DFT results

With HSE, we obtain for CdPb4Te2Se3 (Cm) a mean distance from the Cd site to its 6 nearest neighbours of 3.115 Å.